Simulation summary

Within r²SCAN, Rh5B2 [C2/c] is found to have a number of electrons in occupied 4d states per Rh atom of 8.1, a DOS-weighted average of E − E_F over occupied Rh 4d states of -3.00 eV, a number of electrons in occupied 2p states per B atom of 2.4 and a DOS-weighted average of E − E_F over occupied B 2p states of -4.75 eV. Within PBEsol, Ti2AgNiAl2 [P-6m2] is found to have an electronic density of states near the Fermi level (within about 0.2 eV) of 0.924 states/eV per atom, a G_H of 57.56 GPa, an isotropic Young's modulus in the Voigt–Reuss–Hill (VRH) scheme of 151.1 GPa, an elastic constant C11 of 247.1 GPa, an elastic constant C12 of 105.4 GPa and an elastic constant C13 of 85.31 GPa. Within r²SCAN, Ir2ZnB2 [I4/mmm] is found to have a ħω_max of 91 meV. Within PBEsol+DMFT at 600 K with a fixed double counting, Co2Pd5GaS2 [I4/mmm] (double counting: fixed, bands: pbesol, kelvin: 600) is found to have a share of the density of states projected onto magnetic ions at the poorer gap edge in dynamical mean-field theory (0 if there is no gap or a wide band sets it) of 0.00 %. Cu3Si2 [R-3m] (+3.38% shear strain between [0001] and [1-100]) was studied in PBEsol, where its lowest ω_opt(Γ) (< 0 if imaginary) equals 79.92 cm-1. TaPt [Pmma] was studied in PET-OMAD-S (machine-learned potential), where its formation energy from the elements equals -0.7 eV/atom. MgZn3S3Te [P3m1] was studied in PBEsol, where its formation energy from the elements equals -0.8 eV/atom. Within r²SCAN+rVV10, Ba2ZnBiAs [P21/m] (at 300 K) is found to have a median mean free path of heat-carrying phonons of 19 nm, a median group speed of heat-conducting phonon modes of 1.4 km/s and a κ-weighted median phonon relaxation time of 13 ps.